Computed values

KBa3Bi4O12 in Im-3m
functional: r²SCAN
magnetic moment per atom: 0.00 Bohr magnetons per atom

intermetallic Sc2Ni3Sn2 in R3m, No. 160
functional: r²SCAN
magnetic moment per atom: 0.00 Bohr magnetons per atom

barium titanium tungsten oxide (BaTiWO6) in P6_322, No. 182
functional: r²SCAN
magnetic moment per atom: 0.00 Bohr magnetons per atom

potassium technetium oxide (KTcO3) in Pm-3m, No. 221
functional: GGA-PBEsol
magnetic moment per atom: 0.00 Bohr magnetons per atom

intermetallic Ce3CuGa2Al3 in P-62m, No. 189
functional: GGA-PBE
magnetic moment per atom: 0.00 Bohr magnetons per atom

potassium antimonide (KSb) in P4_2, No. 77
functional: r2SCAN+rVV10
magnetic moment per atom: 0.00 Bohr magnetons per atom

LaScSe3 in Pnma
functional: r²SCAN
magnetic moment per atom: 0.00 Bohr magnetons per atom

Al2Ca3Te2O12 in P1, No. 1
functional: r²SCAN
magnetic moment per atom: 0.00 Bohr magnetons per atom